Calculated properties

We ran HSE06 on Pb4Zr2Ta2O13 (P1, triclinic) and found that its theoretical energy gap is 2.84 eV. We ran HSE06 on Sr2GaIrO6 (C2/m, monoclinic) and found that its theoretical energy gap is 0.93 eV.